Computed values

crystal & space group & theory & remark & result \\
\hline
MgAl & Fd-3m & DFT-PBEsol & - & volume of the conventional unit cell (32 atoms) 611.5 Å³ \\
InAl4P4Sb & R3m & r2SCAN-L & - & unit cell volume (hexagonal axes, 30 atoms) 690.2 Å³ \\
lanthanum zinc palladium oxide (La2ZnPdO6) & R-3, No. 148 & r2SCAN+rVV10 & - & cell volume V (hexagonal axes, Z = 3) 366.9 Å³ \\
thortveitite-type Cr2O7P2 & - & PET-OMat-S (machine-learned potential) & - & unit cell volume 268.8 Å³; number of atoms in the cell 22 \\
CoBC4N4 & P42/mmc & DFT-r2SCAN & - & cell volume (Z = 2) 536.0 Å³ \\
ordered K0.5Li0.5Ge & Imm2, No. 44 & PET-MAD-S 1.6 (machine-learned potential) & doubtful: it relaxed to a cell whose proportions differ from the given one's by over 8% & unit cell volume 310.5 Å³; number of atoms in the cell 8 \\
Al7Bi3P2Sb2 & R3m, No. 160 & DFT-r2SCAN & - & cell volume (hexagonal axes, 42 atoms) 1168 Å³ \\
intermetallic MnZn & Pm-3m, No. 221 & DFT-PBEsol & - & cell volume 25.46 Å³; number of atoms in the cell 2 \\